TeSe2 (R-3m) by HSE06 + SOC → undoped electrical conductivity over relaxation time at 300 K 0.016 ×10¹⁸ per Ω m s, undoped electrical conductivity over relaxation time at 600 K 0.44 ×10¹⁸ per Ω m s, undoped electrical conductivity over relaxation time at 900 K 1.6 ×10¹⁸ per Ω m s